DFT-r2SCAN run on intermetallic Ca3AgAu2 (No. 123) finished: imaginary part of the interband dielectric function at 3 eV = 5.0, imaginary part of the interband dielectric function at 5 eV = 4.9
DFT (LDA) run on Cd2S3SeZn2 (No. 38) finished: electron band mass = 0.10 m_e
r²SCAN+rVV10 run on Cl3IPt (No. 12) finished: E_above_hull = 0.0 meV atom⁻¹, cohesive energy = 2.85 eV/atom, ρ = 5.70 g/cm^3, SOC-corrected formation energy = -0.556 eV/atom
DFT-r2SCAN run on intermetallic CaLaMg2Au4 (No. 166) finished: calculated electronic band gap = 0.00 eV
r²SCAN+rVV10 with HSE06 band edges run on Bi2S2Te (No. 160), S vacancy, 3a position with (x, y, z) = (0, 0, 0.83) (remark: further charges may be stable) finished: emission bandwidth at 300 K for hole capture by a center of charge 0 = 0.34 eV
a dielectric-dependent hybrid with spin–orbit coupling run on β-Al0.5Ga1.5O3/β-AlIn0.5Ga0.5O3 on β-Ga2O3(010) finished: electron barrier from the first layer into the second layer = -0.438 eV, calculated E_g(first layer) = 5.440 eV, calculated E_g(second layer) = 5.138 eV
DFT-r2SCAN run on Ag2B2Se3S (P1) finished: formation energy from the elements = -0.16 eV/atom
r²SCAN+U run on FO2W (No. 15), for T = 600 K finished: κ_ph ∥ a = 5.0 W/m·K, lattice contribution to the b-axis thermal conductivity = 6.2 W/m·K, κ_L,c = 6.2 W/m·K
r²SCAN with spin–orbit coupling run on intermetallic VFe2Co (No. 123) finished: orbital moment of V for c-axis magnetisation = -0.022 μB, orbital moment of Co for c-axis magnetisation = 0.059 μB, orbital contribution to the V magnetic moment with spins oriented along the a axis = -0.021 μB, orbital contribution to the Co magnetic moment with spins oriented along the a axis = 0.060 μB
r²SCAN+rVV10 run on amorphous Si40Te60 (remark: a learned potential made the glass) finished: high-frequency relative permittivity (ε_∞) = 9.08, static permittivity ε_s = 11.5
r²SCAN+U run on NaPuO3 (Pnma) finished: main component V_zz of the EFG tensor at Na = -0.74 ×10²¹ V/m², η of the EFG at Na = 0.14, magnitude of the Na quadrupole coupling constant = 1.86 MHz, highest nuclear quadrupole resonance frequency of sodium = 0.931 MHz
DFT-r2SCAN run on cesium calcium fluoride Cs2CaF4 (No. 139) finished: avg. on-site spring constant k of Cs = 35 N/m, avg. on-site spring constant k of Ca = 171 N/m, avg. on-site spring constant k of F = 58 N/m
r²SCAN+rVV10 shifted to the HSE06 gap run on W3MoSe8 (P-6m2) finished: calculated onset energy in excess of the band gap E_g = 0.48 eV, threshold energy for direct absorption of 10 per micrometer = 2.07 eV, direct absorption coefficient at 589 nm = 12 per μm, ideal PCE at 0.5 μm absorber thickness (direct transitions only) = 19.1 %
DFT-HSE06 run on Y2Zr2Se7 (C2/m) finished: formation energy from the elements = -1.66 eV/atom
r²SCAN with spin–orbit coupling run on LiPrGe (P-62m), holes (remark: The undoped crystal's own electrons and holes change the coefficient by 10 μV/K or more up to 10²⁰ per cm³ at 300 K, up to 10²⁰ at 600 K and up to 10²¹ at 900 K, and the second set's often at heavier doping and lower temperature too. Those values, of which some even have their sign reversed, hang on the overlap, and on giving electrons and holes the same relaxation time. r2SCAN can close a real gap. In the DFT code and without spin-orbit coupling, HSE06 gives these bands no gap) finished: thermopower at 600 K for a doping level of 1e+18 cm⁻³ = -38 μV K⁻¹, thermopower at 600 K for a doping level of 1e+19 cm⁻³ = -28 μV K⁻¹, thermopower at 600 K for a doping level of 1e+20 cm⁻³ = 69 μV K⁻¹, thermopower at 600 K for a doping level of 1e+21 cm⁻³ = 101 μV K⁻¹
r²SCAN+rVV10 run on rubidium tetrachlorozincate (001) (Pnma)/Te2SO7 (010) (Pmn21) interface finished: work of separation = 0.22 J m-2, minimum distance across the interface d_min = 2.80 Å, interfacial dipole = 0.07 eV
DFT-HSE06 run on iridium platinum germanide IrPtGe4 (No. 141), (1 1 0) slab, slab thickness = 4.2 Å (remark: doubtful: it includes the strain energy of another functional's geometry) finished: surface energy σ = 1.05 J m-2
DFT-r2SCAN run on Li6CuF8 (I4/mmm) finished: valence-band separation E_v1 − E_v2 within the VBM spin channel = 1.44 eV, ΔE to VB top of opposite spin = 0.72 eV
DFT-r2SCAN run on calcium cobalt rhodium germanide CaCoRhGe2 (No. 119) finished: Ca-3d N(E_F) per eV per Ca atom = 0.19, Co-3d N(E_F) per eV per Co atom = 0.53, Rh-4d N(E_F) per eV per Rh atom = 0.26, Ge-4s N(E_F) per eV per Ge atom = 0.030, Ge-4p N(E_F) per eV per Ge atom = 0.19
DFT-r2SCAN run on Y4C2SbS (P-6m2) finished: L* = 68, a* value = -4, b* value = 4, C* value in CIELAB color space = 5
DFT-r2SCAN run on barium copper fluoride BaCuF4 (No. 36) finished: hole effective mass along the a axis = 1.1 m_e, effective mass of holes in the c direction = 15 m_e
r²SCAN+rVV10 run on Y4PI5 (C2/m) finished: average atomic basin volume of yttrium from Bader analysis = 17.2 Å³, average atomic basin volume of phosphorus from Bader analysis = 32.0 Å³, average atomic basin volume of iodine from Bader analysis = 44.2 Å³
DFT-r2SCAN run on platinum gold antimonide PtAuSb (No. 12) finished: average atomic basin volume of platinum from Bader analysis = 20.0 Å³, average atomic basin volume of gold from Bader analysis = 19.8 Å³, average atomic basin volume of antimony from Bader analysis = 19.1 Å³
DFT-r2SCAN run on platinum tin antimonide Pt5SnSb (No. 123) finished: formation energy from the elements = -0.34 eV/atom
HSE06+BSE run on T-NbO4Y finished: E_b^exc of the direct-exciton ground state = 0.951 eV, photon energy of the first optically allowed exciton resonance = 4.891 eV, strong optical absorption onset E_onset at 10 μm⁻¹ = 5.127 eV, R at 589 nm = 14.11 %, refractive index at 589 nm = 2.203
r²SCAN+rVV10 and HSE06 run on Rb2MnP2S6 (P21/c) finished: ε(0) = 7.9
r²SCAN+U+rVV10 run on Fe(CF3SO3)2·6H2O (No. 2) finished: Fe 3d electron count per atom (filled states) = 6.2, centroid of the occupied Fe 3d PDOS (E_VBM = 0) = -3.00 eV, H 1s electron count per atom (filled states) = 0.3, centroid of the occupied H 1s PDOS (E_VBM = 0) = -8.97 eV, C 2p electron count per atom (filled states) = 1.2, centroid of the occupied C 2p PDOS (E_VBM = 0) = -9.41 eV
r²SCAN+rVV10 with HSE06 band edges run on R3m GeTe(11-20) on Pnnm RuSb2(010) finished: electron barrier from the substrate into the film = 0.583 eV
DFT-r2SCAN run on calcium aluminum niobium oxide Ca2AlNbO6 (No. 14) finished: average linear thermal expansivity at T = 300 K = 8.4 ×10⁻⁶ K⁻¹, mean α_L (300–1000 K) = 10.0 ×10⁻⁶ K⁻¹, coefficient of thermal expansion at 300 K in the full quasiharmonic approximation = 8.7 ×10⁻⁶ K⁻¹, Gruneisen constant at 300 K = 1.64, thermal pressure slope α_V·K_T at 300 K = 4.6 MPa/K, volumetric expansion from zero-point vibrations relative to the static lattice = 0.81 % of volume
r²SCAN+rVV10 run on cobalt indium phosphide Co3In2P4 (No. 11) finished: cell volume per atom = 15.2 Å3/atom
DFT-PBEsol run on scandium germanide ScGe3 (No. 63), (0 0 1) slab, slab thickness = 7.6 Å finished: E_vac − E_F = 4.35 eV
DFT-r2SCAN run on intermetallic CoGa (No. 166) finished: formation energy from the elements = -0.16 eV/atom [experiment: CoGa (B2, Pm-3m): formation enthalpy = -71 kJ/mol]